Computed values

Q: What does r2SCAN give for RbCo2Se3 in Cmcm?
A: The average volume per atom is 26.1 A^3/atom.

Q: What does LDA give for Zr2SSeTe2 in P3m1?
A: The minimum optical phonon frequency ω_min at the Γ point (imaginary modes negative) is 26.03 cm^-1.

Q: What does r²SCAN+rVV10 give for α-CdP2(010) grown on orthorhombic BaSiO3(001)?
A: The work of interfacial separation is 0.470 J m-2, the shortest interatomic distance across the interface is 2.17 Å and the interface dipole potential step ΔV is 1.37 eV.

Task: estimate the r2SCAN result for CoNiBe6 in Fm-3m.
Answer: average volume per atom 8.4 A^3/atom

Q: What does r2SCAN give for a self-trapped electron in Mg2ZnSe2S in Cmc21 (remark: no self-trapped carrier was found)?
A: The trapping energy is 0.00 eV.

Task: estimate the r2SCAN result for Pt3Si4 in C2/m.
Answer: E_form -0.54 eV atom⁻¹

Task: estimate the PBEsol result for Ba2TiSnO6 in Fm-3m (remark: without LO-TO splitting).
Answer: highest-frequency Γ mode without LO–TO splitting 753 cm^-1

Task: estimate the r2SCAN result for La2CoNi3As4 in P-4m2.
Answer: site-resolved magnetic moment (La) -0.04 Bohr magnetons and site-resolved magnetic moment (Co) 1.51 Bohr magnetons

Task: estimate the r2SCAN result for Er2Ni3B6 in Cmmm.
Answer: Er 5d PDOS per atom integrated over occupied states 2.1, normalized first moment of the occupied Er 5d projected density of states about EF -3.89 eV, Ni 3d PDOS per atom integrated over occupied states 8.7, normalized first moment of the occupied Ni 3d projected density of states about EF -2.67 eV, B 2p PDOS per atom integrated over occupied states 2.6 and normalized first moment of the occupied B 2p projected density of states about EF -4.34 eV

Q: What does MACE-MPA-0 (machine-learned potential) give for La3Y3Zn3Al2Ga in Imm2?
A: The transverse sound velocity vt of the polycrystalline aggregate is 2.275 km s⁻¹ and the elastic-constant Debye temperature TD is 257.6 K.

Q: What does r2SCAN give for CaLa2SiN in P4/mmm?
A: The plasma frequency ωp is 3.36 eV, the √⟨v_F²⟩ is 4.94 ×10⁵ m/s, the resistivity–mean free path product (ρλ) is 22.0 ×10⁻¹⁶ Ω m², the minimum plasma frequency is 3.27 eV, the largest principal plasma frequency is 3.41 eV and the best-axis ρλ is 21.2 ×10⁻¹⁶ Ω m².

Task: estimate the r2SCAN result for MgAg2SnSe4 in I-4.
Answer: cell length a 6.106 Å, unit cell dimension c 11.76 Å, mass density 5.109 g/cm^3 and average distance from each atom to its closest neighbor 2.584 Å

Q: What does r²SCAN+U give for KCr2TiO8 in C2/m?
A: The average volume per atom is 15.4 A^3/atom.

Task: estimate the r2SCAN result for Ti6Pt7Al16 in Fm-3m.
Answer: net magnetic moment μ 0.00 μB/atom

Task: estimate the r2SCAN result for SrCa3Ge2 in Pmc21 (evaluated at temperature T = 300 K).
Answer: median mean free path (MFP) of heat-conducting phonons 14 nm, median vg (heat carriers) 2.3 km s⁻¹ and median lifetime of heat-carrying phonons 5.6 ps

Task: estimate the r2SCAN result for V2WMoC3 in Cm.
Answer: plasma frequency ωp 4.22 eV, √⟨v_F²⟩ 3.75 ×10⁵ m/s, resistivity–mean free path product (ρλ) 11.1 ×10⁻¹⁶ Ω m², minimum plasma frequency 3.52 eV, largest principal plasma frequency 5.21 eV and best-axis ρλ 7.56 ×10⁻¹⁶ Ω m²

Q: What does r²SCAN+rVV10 with HSE06 band edges give for fcc Ag(111) on top of trigonal PtS2(0001) (remark: this method failed a lab check: a barrier's change between two metals on one substrate)?
A: The electron Schottky barrier is 0.434 eV and the hole Schottky barrier is 0.766 eV.

Q: What does rSCAN give for ScBi in Pm-3m (remark: doubtful)?
A: The mean Fermi velocity ⟨vF⟩ is 2.904 10⁵ m/s.

Task: estimate the r²SCAN+rVV10 result for La4BiSb2Te in P2/m.
Answer: elastic stiffness C11 98.7 GPa, elastic stiffness C12 29.7 GPa, elastic stiffness C13 44.1 GPa, elastic stiffness C22 99.2 GPa, elastic stiffness C23 44.4 GPa and elastic stiffness C33 83.7 GPa

Q: What does r²SCAN+rVV10 with HSE06 band edges give for a substitutional S impurity at the F site in PNF2 in Cmc21?
A: The (0/+1) thermodynamic transition level above the valence band edge is 1.95 eV, the donor ionization energy (0/+1) is 5.71 eV, the acceptor ionization energy (-1/0) is 3.31 eV and the (-1/0) thermodynamic transition level below the conduction band edge is 4.36 eV.

Task: estimate the r²SCAN with HSE06 band edges result for S on Zn's site in Mg2ZnS3 in Cc.
Answer: zero-phonon energy for hole capture at a centre of charge -1 2.32 eV, relaxation energy for hole capture in charge state -1 1.12 eV, avg. phonon energy (h⁺ capture at q = -1) 21 meV, lower limit on the Huang–Rhys factor for hole capture by a center of charge -1 52.6, classical NMP hole-capture barrier (initial charge state -1) 0.33 eV and PL band maximum ħω_max for radiative capture of a VBM hole in charge state -1 1.21 eV

Task: estimate the PBEsol result for a (001)-oriented CoNi2 surface in I41/amd (film thickness 10.3 Å).
Answer: E_vac − EF 4.93 eV

Task: estimate the r2SCAN result for V3Ni4As4 in Pm.
Answer: partial DOS of V 3d states at EF per eV and V atom 0.86, partial DOS of Ni 3d states at EF per eV and Ni atom 0.39, partial DOS of As 4s states at EF per eV and As atom 0.012 and partial DOS of As 4p states at EF per eV and As atom 0.16

Q: What does r²SCAN+rVV10 give for the (110) surface of Ca4P2Te in I-42d (ending in half a plane of Te over Ca)?
A: The average surface energy is 0.92 J m-2, the unoccupied surface-state position below the conduction band edge is 0.82 eV and the mean direction-averaged surface stress (tensile positive) is -0.4 N/m.

Task: estimate the r²SCAN+rVV10 shifted to the HSE06 gap result for C2HO2Cl3 in P21/c.
Answer: RI at 589 nm (along b) 1.63, n at 589 nm along the indicatrix axis 7° from the crystallographic c axis 1.64 and n (λ = 589 nm, E nearly ⊥ bc) 1.75

Task: estimate the r²SCAN+rVV10 with HSE06 band edges result for a substitutional P impurity at the S site in triclinic NbS3 (2i, frac. coords. 0.04 0.13 0.84, growth conditions minimizing the defect's E_form).
Answer: defect formation energy E^f for a mid-gap Fermi level 1.18 eV

Q: What does r²SCAN+rVV10 give for amorphous La0.9Al0.1Ox (remark: a learned potential made the glass; this method failed its lab check; its conductivities tend to be low)?
A: The kAF (T = 100 K) is 0.431 W/mK, the kAF (T = 150 K) is 0.556 W/mK, the kAF (T = 200 K) is 0.632 W/mK, the kAF (T = 250 K) is 0.680 W/mK, the kAF (T = 400 K) is 0.747 W/mK and the kAF (T = 500 K) is 0.765 W/mK.

Task: estimate the DD-RSH-CAM result for a substitutional Nb impurity at the Mo site in orthorhombic Sc2Mo3O12 (on the 8d position, fractional coordinates 0.14, 0.4, 0.38).
Answer: (+1/+2) thermodynamic transition level above the valence band edge 2.93 eV, (+1/+2) thermodynamic transition level below the conduction band edge 4.46 eV, (-1/+1) thermodynamic transition level above the valence band edge 3.00 eV and (-1/+1) thermodynamic transition level below the conduction band edge 4.38 eV

Task: estimate the r2SCAN result for SrGa2H2 in P-3m1.
Answer: density of states at the Fermi level 0.033 per eV per atom

Task: estimate the r²SCAN+rVV10 result for BaPuBr4 in C2/c.
Answer: electron m* (∥ c) 0.82 m0

Task: estimate the r2SCAN result for Ba2ZnPtO6 in Fm-3m.
Answer: Ba 5p PDOS per atom integrated over occupied states 5.9, normalized first moment of the occupied Ba 5p projected density of states about EF -10.70 eV, Zn 3d PDOS per atom integrated over occupied states 9.9, normalized first moment of the occupied Zn 3d projected density of states about EF -5.28 eV, Pt 5d PDOS per atom integrated over occupied states 7.2 and normalized first moment of the occupied Pt 5d projected density of states about EF -5.22 eV

Q: What does r2SCAN give for GaP3O9 in Cc?
A: The energy offset between the first and second valence bands is 0.04 eV.